First-principles data

We ran r2SCAN on RhPdCuSb in F-43m (remark: elastically unstable) and found that its density is 10.8 g/cm³.
We ran optB88-vdW on hexagonal SrLiSb in P-6m2, No. 187 and found that its lowest optical phonon at the zone centre (negative if imaginary) is 86.44 cm⁻¹.
We ran r2SCAN+rVV10 on a-In₀.₄₆Ga₀.₂₈Zn₀.₂Zr₀.₀₆O₁.₄₃ (remark: a learned potential made the glass) and found that its density is 6.09 g/cm³.
We ran r2SCAN+U on triclinic nickel metavanadate and found that its vibrational free energy (50 K) is 77 meV/atom, its vibrational free energy (100 K) is 76 meV/atom, its vibrational free energy (200 K) is 69 meV/atom, its vibrational free energy (298 K) is 55 meV/atom, its vibrational free energy (600 K) is -22 meV/atom and its vibrational free energy (1000 K) is -178 meV/atom.
We ran r2SCAN on orthorhombic Zr₂AuC in Cmcm, No. 63 and found that its interband ε2 (0.5 eV) is 57, its interband ε2 (0.75 eV) is 41, its interband ε2 (1 eV) is 27, its interband ε2 (1.25 eV) is 18, its interband ε2 (1.5 eV) is 17 and its interband ε2 (2 eV) is 16.
When tetragonal ZrTiSn in I4/mmm, No. 139 is calculated with r2SCAN, the sizes of spin moments (with spin-orbit coupling, Ti) is 0.85 μB.
When thortveitite (Sc2Si2O7) in C2/m (at 600 K) is calculated with r2SCAN, the cubic forces at classical thermal displacements percent of harmonic is 19, the four phonon percent of heat carrying phonons scattering is 22 and the tunnelling percent of conductivity is 15.
When tetragonal BaSrBi in P4/nmm, No. 129 is calculated with r2SCAN+rVV10, the elastic constant (C11) is 47.2 GPa, the elastic constant (C12) is 17.1 GPa, the elastic constant (C13) is 11.8 GPa, the elastic constant (C33) is 64.0 GPa, the elastic constant (C44) is 14.0 GPa and the elastic constant (C66) is 27.9 GPa.
We ran r2SCAN+rVV10 on monoclinic C₆H₁₄Mn₂N₂O₁₀P₂ in P2₁/c, No. 14 and found that its field gradient Vzz (N) is -2.90 ×10²¹ V/m², its field gradient's asymmetry (N) is 0.87, its quadrupole coupling size (N) is 1.43 MHz, its highest NQR line (N) is 1.39 MHz, its field gradient Vzz (Mn) is 2.98 ×10²¹ V/m² and its field gradient's asymmetry (Mn) is 0.70.
When orthorhombic Ca₂Ni₃Ge₂ in Pmma, No. 51 is calculated with r2SCAN, the volume is 18 Å³ per atom.
We ran r2SCAN on tetragonal Sr₁₁Os₄O₂₄ in I4₁/a, No. 88 and found that its energy above hull is 0.0 meV/atom, its cohesive energy is 5.49 eV/atom, its density is 6.39 g/cm³ and its formation energy with spin-orbit coupling is -2.405 eV/atom.
When trigonal Ni₂Ga₂Sn in P-3m1, No. 164 is calculated with r2SCAN, the elastic constant (C11) is 181 GPa, the elastic constant (C12) is 93.8 GPa, the elastic constant (C13) is 79.1 GPa, the elastic constant (C33) is 258 GPa, the elastic constant (C44) is 52.7 GPa and the elastic constant (C14) is 6.5 GPa.
We ran r2SCAN with HSE06 band edges on an antimony-site vacancy in monoclinic IrSbAs in P2₁/c, No. 14 (remark: further charges may be stable) and found that its emission width at 300 K (electron capture at charge 0) is 0.21 eV.
We ran r2SCAN on monoclinic RbCo₃O₆ in C2/m, No. 12 and found that its lowest optical phonon at the zone centre (negative if imaginary) is 52.15 cm⁻¹.
We ran r2SCAN on Tb4PtGa12 in Im-3m and found that its interband ε2 (0.5 eV) is 116, its interband ε2 (0.75 eV) is 74, its interband ε2 (1 eV) is 46, its interband ε2 (1.25 eV) is 44, its interband ε2 (1.5 eV) is 38 and its interband ε2 (2 eV) is 26.
When tetragonal Cs₂CaI₄ in I4/mmm, No. 139 is calculated with r2SCAN, the calculated band gap is 4.2 eV.
When rhombohedral Al₇Te₁₀ (02-21) in R32, No. 155 is calculated with r2SCAN+rVV10 (remark: may be polar), the surface energy is 0.5 J/m².
We ran r2SCAN+rVV10 shifted to the HSE06 gap on SrSn3Br8 in R-3m and found that its onset of direct absorption at 1 per μm is 3.23 eV, its calculated onset above band gap is 0.31 eV, its onset of direct absorption at 10 per μm is 3.64 eV, its direct absorption at 589 nm is 0.00 per μm and its efficiency of an ideal solar cell 0.5 μm thick by direct absorption is 2.3 %.
When tetragonal Nb₂NiZn in P4/mmm, No. 123 is calculated with r2SCAN, the bulk modulus is 174 GPa.
When ilmenite-type ZnGeO3 in R-3 (+2.4% biaxial strain in the (0001) plane, other dimensions held) is calculated with PBEsol, the lowest optical phonon at the zone centre (negative if imaginary) is 109.2 cm⁻¹, the mean electronic relative permittivity is 4.680, the long-wavelength refractive index (mean over directions) is 2.163 and the birefringence (extraordinary less ordinary index) is -0.066.
We ran PET-OMAD-S (machine-learned potential) on W5NbRh2 in P-4m2 and found that its formation energy is 0.0 eV per atom.
We ran r2SCAN+rVV10 on K3Ge(OH)S3·H2O in P-1 and found that its density is 2.38 g/cm³, its energy above competing phases is -23 meV/atom and its cohesive energy is 3.66 eV/atom. Experimentally, K3GeS3(OH)(H2O) (triclinic) has a density of 2.306 g/cm³ (203 K, calculated from X-ray cell).
When monoclinic La₂W₂Si₂C in C2/m, No. 12 is calculated with r2SCAN, the mean Bader charge (La) is 1.49 e, the mean Bader charge (W) is 0.32 e, the mean Bader charge (Si) is -0.97 e and the mean Bader charge (C) is -1.68 e.
When P4₂/mnm SnO₂(110) with an I4₁/amd LuVO₄(100) overlayer is calculated with r2SCAN+rVV10, the work of separation is 1.60 J/m², the shortest distance across is 1.79 Å and the interface dipole is -0.609 eV.